Simulation summary

- ZnCd2S3 [I-4m2]: DFT (PBEsol) volume of the unit cell (Z = 2) 273.8 Å³